formula	space group	method	volume [Å³ per atom]
PdCaSr	Pnma	DFT (r2SCAN)	29.8